First-principles data

Crystal; Space group; System; Method; Result
Mn2AuC; P63/mmc; -; r2SCAN meta-GGA; theoretical band gap in the presence of spin-orbit coupling 0.00 eV
BaHgPuTe3; P2_1/m; -; r²SCAN+rVV10; theoretical band gap in the presence of spin-orbit coupling 0.00 eV
half-Heusler LiInSn; -; -; HSE06 hybrid DFT; theoretical band gap in the presence of spin-orbit coupling 0.00 eV
BaMoxW1−xO4 (x = 0.25); I4_1/a; random mixed crystal; HSE06 hybrid DFT; theoretical band gap in the presence of spin-orbit coupling 5.72 eV
NpTiS3; Pnma; -; r2SCAN meta-GGA; theoretical band gap in the presence of spin-orbit coupling 0.00 eV
Hf2Pt9Cu; P4/mmm; -; r2SCAN meta-GGA; theoretical band gap in the presence of spin-orbit coupling 0.00 eV
RuTeSe; P2_13; temperature: 600, carriers: holes, doping: 19; r²SCAN's bands with HSE06's correction to the gap (with spin-orbit coupling); theoretical band gap in the presence of spin-orbit coupling 1.16 eV
BaGa2Sn4; Cmmm; -; r2SCAN meta-GGA; theoretical band gap in the presence of spin-orbit coupling 0.00 eV
PbEuCu2F8; I422; -; r2SCAN meta-GGA; theoretical band gap in the presence of spin-orbit coupling 0.00 eV
AgGa0.5Al0.5O2; R-3m; random alloy; HSE06 hybrid DFT; "theoretical band gap in the presence of spin-orbit coupling 2.42 eV; lowest direct bandgap E_g^dir at the computed k-points 4.19 eV; theoretical bowing parameter b of the energy gap -0.09 eV"
Sr3Sn2Bi4; C2/c; -; r²SCAN+rVV10; theoretical band gap in the presence of spin-orbit coupling 0.00 eV